First-principles data

Hf6CN5 (space group C2/m, no. 12); DFT-r2SCAN; ħω_p (r²SCAN): 6.47 eV; electrical resistivity of a square nanowire 8 nm wide at 300 K (r2SCAN): 30.2 μΩ cm; Ziman resistivity ρ_e-ph at T = 77 K (r²SCAN): 1.95 μΩ cm; electron transport lifetime τ_tr at 300 K (Drude model, r2SCAN): 7.0 fs; r2SCAN phonon-limited TCR at 300 K: 0.429 % per K; resistivity anisotropy ρ_max/ρ_min: 1.31
Ca2Ga3Sn (space group Cm); DFT-r2SCAN; imaginary dielectric function ε_2 (interband only) at 3 eV: 18; imaginary dielectric function ε_2 (interband only) at 5 eV: 4.7
Fe3Al5O12 (space group C2/m); r²SCAN+U; max. atomic-sphere spin moment m_s: 3.77 Bohr magnetons
Pt2Pd3Ni2 (space group C2/m, no. 12); DFT-r2SCAN; density of states at the Fermi level with spin-orbit coupling: 0.86 per eV per atom
CoPd2Sn4 (space group R-3m); DFT-r2SCAN; magnetization M: 0.00 μB per atom
Hf4AuS8 (space group F-43m, no. 216); DFT-r2SCAN; reflectivity for light of wavelength 450 nm: 39 %; reflectivity for light of wavelength 550 nm: 32 %; reflectivity for light of wavelength 633 nm: 27 %; reflectivity for light of wavelength 650 nm: 26 %
ferroelectric NbLiO3 (space group R3c, no. 161), hydrogen interstitial; DD-RSH-CAM; ZPL (h⁺ capture at q = 0): 4.92 eV; relaxation energy for hole capture in charge state 0: 0.98 eV; average phonon energy ⟨ħω⟩ for hole trapping at a defect of charge 0: 97 meV; Huang–Rhys factor S (lower bound, hole capture, q = 0): 10.1; classical hole capture barrier from the configuration coordinate diagram (initial charge 0): 3.95 eV; luminescence peak if a centre of charge 0 captures a hole radiatively: 3.94 eV
Rb2LiMnH6 (space group P-3m1); PET-OMat-S (machine-learned potential); Hill shear modulus: 8.15 GPa; Young's modulus (Voigt–Reuss–Hill average): 20.63 GPa; C11: 41.49 GPa; C12: 10.51 GPa; C13: -2.64 GPa; C33: 40.41 GPa
Al3CuSc2 (space group R-3m, no. 166), partner: Al(111), face: (0 0 1); DFT-r2SCAN; W_adh with Al(111) (DFT, r²SCAN): 2.99 J m-2
SrBaTeSe (space group R3m, no. 160); r²SCAN+rVV10 and r²SCAN; max. thickness-shear k²: 0.1 %; highest e_31,f under substrate clamping: 0.05 C/m2; maximum thin-film energy harvesting figure of merit: 0.03 GPa
TaTl3S2 (space group P-6m2, no. 187); r²SCAN+rVV10; shear elastic modulus: 16 GPa; modulus of elasticity in tension: 43 GPa
La4CSeS2 (space group P2/m, no. 10); r²SCAN+rVV10; lanthanum 5d density of states at the Fermi energy per eV per lanthanum atom: 0.49; lanthanum 4f density of states at the Fermi energy per eV per lanthanum atom: 0.076; carbon 2p density of states at the Fermi energy per eV per carbon atom: 0.10; selenium 4p density of states at the Fermi energy per eV per selenium atom: 0.049; sulfur 3p density of states at the Fermi energy per eV per sulfur atom: 0.052
NiMg6 (space group P-1, no. 2); DFT-r2SCAN; shear elastic modulus: 30 GPa; modulus of elasticity in tension: 73 GPa
Zn5PtZr (space group P4/mmm, no. 123); DFT-r2SCAN; zz component of the Zr electric-field-gradient tensor in its principal axis system: -5.52 ×10²¹ V/m²; Zr quadrupolar asymmetry parameter η_Q: 0.00; magnitude of e²qQ/h at the Zr site: 23.5 MHz; position of the highest-frequency peak in the zirconium NQR spectrum: 7.05 MHz
Sn2PbPoTe2 (space group I4/mmm, no. 139); r²SCAN+rVV10; bulk modulus B_0: 45 GPa
Ga2Ni4ScLa (space group P-6m2, no. 187); DFT-r2SCAN; zz component of the La electric-field-gradient tensor in its principal axis system: -15.3 ×10²¹ V/m²; La quadrupolar asymmetry parameter η_Q: 0.00; magnitude of e²qQ/h at the La site: 76.2 MHz; position of the highest-frequency peak in the lanthanum NQR spectrum: 16.3 MHz; zz component of the Sc electric-field-gradient tensor in its principal axis system: -2.04 ×10²¹ V/m²; Sc quadrupolar asymmetry parameter η_Q: 0.00
AmSI (space group R-3m); DFT-HSE06; calculated band gap: 1.58 eV
CsB3H3 (space group Fm-3m, no. 225), neutral hydrogen vacancy, 28-atom cell; r²SCAN+SOC; total spin moment per cell: 1 Bohr magnetons; highest spin moment of any atom: 0.377 Bohr magnetons; maximum absolute site-resolved orbital moment m_orb: 0.000 Bohr magnetons
Ba2Sb2O2Se3 (space group C2/m); r²SCAN+rVV10; elastic stiffness constant C46: 6.5 GPa
Mn2SrO4 (space group Pbcm, no. 57); r²SCAN+U; E(VB) − E(VB−1) in the spin channel of the valence-band maximum: 0.00 eV
θ-Al2O3 (space group C2/m, no. 12), vacancy-mediated tin diffusion on the aluminum sublattice, charge state -2; DFT-r2SCAN (remark: The r2SCAN search in the smaller supercell gave a path whose top lies 0.3 eV above this path's highest saddle in that same cell); migration energy along [0 1 0]: 2.73 eV; upper bound on the migration barrier in the (1 0 0) plane: 3.18 eV; upper bound on the 3D migration barrier: 4.00 eV
Ta8Au (space group I4/mmm); optPBE-vdW; V/N: 18.3 Å³ per atom
Pd3NiZrHf2As4 (space group Pm, no. 6); DFT-r2SCAN; number of electrons in occupied 4d states per Pd atom: 9.2; occupied Pd 4d band center relative to the Fermi level: -3.74 eV; number of electrons in occupied 4s states per As atom: 1.5; occupied As 4s band center relative to the Fermi level: -12.13 eV; number of electrons in occupied 4p states per As atom: 3.7; occupied As 4p band center relative to the Fermi level: -4.24 eV
gamma-MoC, +3% biaxial strain in the (10-10) plane; WC; electronic density of states near the Fermi level (within about 0.2 eV): 0.231 states/eV per atom; average Fermi velocity: 5.123 10⁵ m/s